Simulation summary

Crystal; Space group; Functional; Cell volume V (12 atoms) [Å³]
nevskite (BiSe); P-3m1; PBEsol+D3; 344.3